| Compound | Symmetry | Method | ΔE_f [eV/atom] |
|---|---|---|---|
| La6PtAu5 | Immm | r²SCAN | -0.89 |